SnCdAg2Se2S2 in Fmm2, antimony-for-tin substitution by r²SCAN+rVV10 with HSE06 band edges → unpaired electron count at charge +1 0.00, unpaired electron count at charge 0 1
Zn2TeS in Cm, chromium-for-zinc substitution, Wyckoff position 2a (0, 0, 0) by r²SCAN with HSE06 band edges → unpaired electron count at charge +1 3, unpaired electron count at charge 0 4, unpaired electron count at charge -1 5